First-principles data

1. alpha-gallium phosphate (P3_121): MACE-MPA-0+D3(BJ) (machine-learned potential) volume of the unit cell 234.3 Å³, number of formula units Z 3, volume per atom 13.02 Å³